{"compound": "Ga2Rh3W", "space_group": "P4/mmm", "method": "r²SCAN", "resistivity–mean free path product along the worst axis [×10⁻¹⁶ Ω m²]": 13.7}
{"compound": "Ga4HfSc", "space_group": "Immm", "method": "r²SCAN", "resistivity–mean free path product along the worst axis [×10⁻¹⁶ Ω m²]": 30.7}
{"compound": "ScHf3Zr2", "space_group": "P-62m", "method": "r²SCAN", "resistivity–mean free path product along the worst axis [×10⁻¹⁶ Ω m²]": 22.4}
{"compound": "La3Ir4Ge4", "space_group": "Immm", "method": "r²SCAN", "resistivity–mean free path product along the worst axis [×10⁻¹⁶ Ω m²]": 47.5}
{"compound": "Cu2SrSi", "space_group": "Cmcm", "method": "r²SCAN", "resistivity–mean free path product along the worst axis [×10⁻¹⁶ Ω m²]": 15.1}
{"compound": "InZr3C", "space_group": "Cmcm", "method": "r²SCAN", "resistivity–mean free path product along the worst axis [×10⁻¹⁶ Ω m²]": 37.3}
{"compound": "Mg2RhPt9", "space_group": "P4/mmm", "method": "r²SCAN", "resistivity–mean free path product along the worst axis [×10⁻¹⁶ Ω m²]": 22.7}
{"compound": "RhCo2Zr3", "space_group": "P4/mmm", "method": "r²SCAN", "resistivity–mean free path product along the worst axis [×10⁻¹⁶ Ω m²]": 21.4, "transport spin polarisation [%]": 18}